DFT results

Q: What does PET-OMat-S (machine-learned potential) give for Hf6MnAs2 in P-62m?
A: The E_f is -0.58 eV/atom.

Task: estimate the r2SCAN+rVV10 result for C12H34N2Nd2O26P4 in P-1.
Answer: E_f -1.16 eV/atom

Task: estimate the RPA@PBEsol result for Sc2FeCo in P4/mmm (remark: doubtful: it includes the strain energy of another functional's geometry).
Answer: E_f -0.11 eV/atom

Task: estimate the HSE06+D3 result for Cd3Te2S in Cc.
Answer: E_f -0.55 eV/atom

Task: estimate the r2SCAN+U result for perovskite YTiO3 in Pnma.
Answer: E_f -3.60 eV/atom

Task: estimate the r2SCAN+rVV10 result for CuSiS2Se in C2/m.
Answer: E_f -0.49 eV/atom

Task: estimate the HSE06+D3(BJ) result for La2Te2S in R-3m.
Answer: E_f -1.85 eV/atom

Q: What does r²SCAN give for intermetallic Pd2Au3Bi4 in C2/m?
A: The E_f is -0.07 eV/atom.

Task: estimate the r²SCAN result for intermetallic MnAu4Zn in C2/m.
Answer: E_f -0.22 eV/atom

Q: What does r2SCAN+SOC give for hafnium zirconium platinum selenide (HfZrPtSe6) in P3m1 (remark: doubtful: it includes the strain energy of another functional's geometry)?
A: The E_f is -1.19 eV/atom.

Q: What does LDA give for Hf4AlC2As in P-6m2?
A: The E_f is -0.89 eV/atom.

Q: What does r²SCAN give for RbCaH3 in Pm-3m?
A: The E_f is -0.50 eV/atom.